Q: What does hybrid DFT (HSE06) give for Ta on Zr's site in amorphous ZrSiO4 (remark: this method failed its lab check; a learned potential made the glass)?
A: The site-to-site standard deviation of the ε(+1/0) transition level relative to the valence band maximum is 0.16 eV and the site-to-site standard deviation of the ε(0/-1) transition level relative to the valence band maximum is 0.19 eV.

Q: What does DFT (r2SCAN) give for InRhO3 in Pnma?
A: The valence-band separation Ev1 − Ev2 is 0.00 eV.

Q: What does hybrid DFT (HSE06) give for TaFe2Ir in P4/mmm?
A: The calculated energy gap is 0.00 eV.

Task: estimate the r2SCAN+rVV10 result for Ta4MoOSe9 in R3m.
Answer: absolute value of the nuclear quadrupole coupling constant of oxygen 3.29 MHz and highest ν_NQR(O) 0.988 MHz

Task: estimate the r2SCAN+rVV10 result for Ba2PdAg3Sb4 in No. 115.
Answer: unscreened free-carrier plasma energy ħω_p 4.15 eV, minimum unscreened plasma energy over polarizations 2.57 eV, first (lowest) plasmon energy 11.53 eV, solar absorptance αs (opaque) 46 %, luminous transmittance of a 10 nm thick film 42 % and spectral extent of optical hyperbolicity 0.00 eV

Task: estimate the hybrid DFT (HSE06) result for Be substituting for Ge in Hf2Ge in I4/mcm (25% Be).
Answer: electronic DOS in a window of about ±0.4 eV centered on the Fermi energy 0.584 states/eV per atom

Task: estimate the DFT (r2SCAN) result for Zr2AlC in No. 12.
Answer: a-axis lattice constant 5.745 Å, b-axis lattice constant 3.316 Å, cell length c 7.515 Å, theoretical density 5.311 g/cm³, mean nearest-neighbour distance 2.483 Å and average distance from Al to its 12 nearest neighbors 3.180 Å
As measured, Zr2AlC (P63/mmc) has a density of 5.3 g/cm³ (theoretical density from lattice parameters).

Task: estimate the DFT (r2SCAN) result for Sr3O2(PO4) in No. 36.
Answer: distance to the convex hull 101 meV per atom, E_coh 5.45 eV atom⁻¹ and theoretical density 4.03 g/cm³

Q: What does r2SCAN+U give for graftonite Fe3(PO4)2 in P21/c?
A: The bulk modulus B is 89 GPa.

Task: estimate the r2SCAN+rVV10 shifted to the HSE06 gap result for Rb2Cr2US6 in No. 12.
Answer: calculated offset of the absorption onset above the band gap 0.11 eV, direct absorption onset at α = 10 μm⁻¹ 2.86 eV, optical absorption coefficient for vertical transitions at a wavelength of 589 nm 1.4 per μm and theoretical maximum power conversion efficiency of a 0.5 μm thick solar cell from direct absorption 19.7 %

Task: estimate the r2SCAN+rVV10 result for C24H30CdN4O10S2 in C2.
Answer: intralayer electron effective mass 3.2 mₑ, electron effective mass mn* (density of states) 9.4 mₑ, NC (300 K) 7.2e+20 per cm³, energy of the next conduction band above the lowest one 0.00 eV, effective mass (holes) 18 mₑ and hole mass mh along the layers 17 mₑ

Task: estimate the DFT (r2SCAN) result for Mn5Rh6As in No. 71.
Answer: nearest-neighbour bond length d(Rh–As) 2.57 Å and nearest-neighbour bond length d(Mn–Rh) 2.61 Å

Q: What does r2SCAN+rVV10 shifted to the HSE06 gap give for KZnPdCl6 in No. 5?
A: The nb(589 nm) is 1.95, the refractive index for 589 nm light polarised at an angle of 25° to the a-axis is 1.96 and the refractive index at 589 nm at 22° to the c axis is 2.10.

Q: What does r2SCAN+rVV10 shifted to the HSE06 gap give for Tl3Y2PuSe6 in No. 12?
A: The refractive index for 589 nm light polarised at an angle of 5° to the a-axis is 2.75, the refractive index at 589 nm nearly normal to the ab plane is 2.77 and the nb(589 nm) is 2.78.

Q: What does r2SCAN+rVV10 give for a neutral Sn-on-Si antisite (site 4 of 5) in Sn7Si5 in No. 6 (24-atom cell, Si-rich growth conditions) (remark: doubtful: it includes the strain energy of another functional's geometry)?
A: The ΔEf is -0.43 eV.

Q: What does DFT (r2SCAN) give for TlBiO4 in No. 14?
A: The bulk modulus B is 117 GPa.

Q: What does DFT (r2SCAN) give for Sc2ZnAl3 in No. 166 (+1.5% biaxial strain parallel to (0001), zero out-of-plane strain) (remark: without LO-TO splitting)?
A: The highest phonon wavenumber at q = 0 (without LO–TO splitting) is 423 cm-1.

Q: What does DFT (r2SCAN) give for Y6C2Se2S in No. 12?
A: The bulk modulus B is 87 GPa.

Q: What does hybrid DFT (HSE06) give for Sr on Ag's site in AgCd2GaS4 in I-42m?
A: The E(+1/0) - E_VBM is 2.07 eV and the E_CBM - E(+1/0) is 0.03 eV.

Task: estimate the r2SCAN+rVV10 result for amorphous Ta33Nb30Ti25Ga12 oxide (remark: a learned potential made the glass).
Answer: harmonic phonon specific heat at 500 K 0.494 J/g·K and harmonic phonon specific heat at 600 K 0.513 J/g·K

Task: estimate the r2SCAN+U result for RbMnPuO6 in No. 149.
Answer: distance to the convex hull 126 meV per atom and theoretical density 5.37 g/cm³

Q: What does DFT (r2SCAN) give for Sc4Ta2Sn3C3 in No. 15?
A: The Drude plasma frequency is 3.32 eV, the vF,rms is 4.55 ×10⁵ m/s, the ρ0 × λ is 22.2 ×10⁻¹⁶ Ω m², the ħω_p,min is 2.13 eV, the ωp,max is 3.82 eV and the ρ0λ along the best axis is 17.9 ×10⁻¹⁶ Ω m².

Task: estimate the DFT (r2SCAN) result for AlSnSbO6 in No. 163 (T/K = 300).
Answer: cubic-to-harmonic force ratio in percent at classical thermal displacements 12, percent 4-phonon contribution to τ⁻¹ of heat-carrying phonons 2 and percentage of κ_lat carried by phonon coherences 2

Task: estimate the r2SCAN+rVV10 with HSE06 band edges result for a H interstitial in Sr2ZnSbP in No. 11 (growth conditions most conducive to defect formation).
Answer: E_form (EF at midgap) 0.67 eV